largely disordered PtZr on amorphous ZrO2 with 2 O/nm² between them | r²SCAN (remark: a learned potential made the glass) | vacuum work function of the separated metal slab 3.664 eV | unrelaxed interfacial separation energy per unit area 4.157 J/m²
crystalline Cr3Ni on an a-Al2O3 substrate, interfacial oxygen 7 nm⁻² | r²SCAN (remark: a learned potential made the glass) | vacuum work function of the separated metal slab 5.016 eV | unrelaxed interfacial separation energy per unit area 2.255 J/m²
crystalline Cr3Zr on amorphous HfO2 with 7 O/nm² between them | r²SCAN (remark: a learned potential made the glass) | vacuum work function of the separated metal slab 3.755 eV | unrelaxed interfacial separation energy per unit area 3.084 J/m²
NbV on an a-ZrO2 substrate | r²SCAN (remark: a learned potential made the glass) | vacuum work function of the separated metal slab 3.90 eV | unrelaxed interfacial separation energy per unit area 3.77 J/m²
largely disordered AlHf on an a-Al2O3 substrate, interfacial oxygen 4.5 nm⁻² | r²SCAN (remark: a learned potential made the glass) | vacuum work function of the separated metal slab 4.024 eV
largely disordered Re3Ca on an a-HfSiO4 substrate | r²SCAN (remark: a learned potential made the glass) | vacuum work function of the separated metal slab 2.677 eV | unrelaxed interfacial separation energy per unit area 3.394 J/m²
BiNb on amorphous HfO2 | r²SCAN (remark: a learned potential made the glass) | vacuum work function of the separated metal slab 4.136 eV | unrelaxed interfacial separation energy per unit area 0.358 J/m²
AgIr on an a-ZrO2 substrate | r²SCAN (remark: a learned potential made the glass) | vacuum work function of the separated metal slab 4.12 eV | unrelaxed interfacial separation energy per unit area 0.649 J/m²
crystalline OsTi on an a-Al2O3 substrate | r²SCAN (remark: a learned potential made the glass) | vacuum work function of the separated metal slab 3.973 eV | unrelaxed interfacial separation energy per unit area 3.422 J/m²
crystalline Ru3Pt on amorphous HfSiO4 with 7 O/nm² between them | r²SCAN (remark: a learned potential made the glass) | vacuum work function of the separated metal slab 6.115 eV | unrelaxed interfacial separation energy per unit area 0.580 J/m²
CoIn on an a-HfO2 substrate | r²SCAN (remark: a learned potential made the glass) | vacuum work function of the separated metal slab 4.164 eV | unrelaxed interfacial separation energy per unit area 0.442 J/m²
Tc3Mn on an a-HfO2 substrate | r²SCAN (remark: a learned potential made the glass) | vacuum work function of the separated metal slab 4.269 eV | unrelaxed interfacial separation energy per unit area 2.668 J/m²
largely disordered Ba3W on an a-HfO2 substrate, interfacial oxygen 4.5 nm⁻² | r²SCAN (remark: a learned potential made the glass) | vacuum work function of the separated metal slab 2.629 eV
crystalline Pd3Zr on an a-ZrO2 substrate, interfacial oxygen 2 nm⁻² | r²SCAN (remark: a learned potential made the glass) | vacuum work function of the separated metal slab 4.669 eV | unrelaxed interfacial separation energy per unit area 3.480 J/m²
Be3Nb on amorphous ZrO2 | r²SCAN (remark: a learned potential made the glass) | vacuum work function of the separated metal slab 4.09 eV | unrelaxed interfacial separation energy per unit area 3.40 J/m²
crystalline Mo on an a-HfSiO4 substrate, interfacial oxygen 7 nm⁻² | r²SCAN (remark: a learned potential made the glass) | vacuum work function of the separated metal slab 5.278 eV | unrelaxed interfacial separation energy per unit area 1.139 J/m²